{"compound": "Sr₈Mn₃N₈", "space_group": "C2/m, #12", "method": "DFT (r2SCAN)", "calculated band gap [eV]": 0.00}
{"compound": "CsRb₂PtO₄", "space_group": "Immm, #71", "method": "DFT (r2SCAN)", "calculated band gap [eV]": 1.02}
{"compound": "C₆H₂₃N₃NiO₇S", "space_group": "P1̄, #2", "method": "B3LYP", "calculated band gap [eV]": 4.70}
{"compound": "Sr2RhIr3As4", "space_group": "P-4m2", "method": "hybrid DFT (HSE06)", "calculated band gap [eV]": 0.00}
{"compound": "Co₃Pd", "space_group": "Pmmn, #59", "method": "hybrid DFT (HSE06)", "calculated band gap [eV]": 0.00}
{"compound": "Co₃MnN₄", "space_group": "I4̄2m, #121", "method": "hybrid DFT (HSE06)", "calculated band gap [eV]": 0.00}
{"compound": "CrPt₂Cd", "space_group": "P4/mmm, #123", "system": "ε_[110] = -2.4%, uniaxial", "method": "hybrid DFT (HSE06)", "calculated band gap [eV]": 0.00}
{"compound": "Li₂CuNiF₆", "space_group": "P2₁/c, #14", "method": "r2SCAN+U", "calculated band gap [eV]": 2.87}
{"compound": "AgSb(PO₄)₂", "space_group": "P3̄, #147", "method": "hybrid DFT (HSE06)", "calculated band gap [eV]": 4.15}
{"compound": "magnesium hexafluorotitanate (MgTiF₆)", "space_group": "R3̄, #148", "method": "hybrid DFT (HSE06)", "calculated band gap [eV]": 7.04}
{"compound": "La2Te", "space_group": "Cmcm", "method": "hybrid DFT (HSE06)", "calculated band gap [eV]": 0.00}
{"compound": "potassium orthosilicate (K₄SiO₄)", "space_group": "P2₁/c, #14", "method": "hybrid DFT (HSE06)", "calculated band gap [eV]": 4.65}